compound; symmetry; system; method; Λ_median of heat-carrying phonons [nm]; κ-weighted median phonon speed [km/s]; median τ_ph (heat carriers) [ps]
BaSrMgP2; Cmc21; at 600 K; r2SCAN+rVV10; 20; 2.3; 8.3